DFT results

orthorhombic Al₂As₃Ga₂P (Fmm2, no. 42) was studied in MS1, where its volume of the unit cell (32 atoms) equals 719.6 Å³ and its volume per atom equals 22.49 Å³.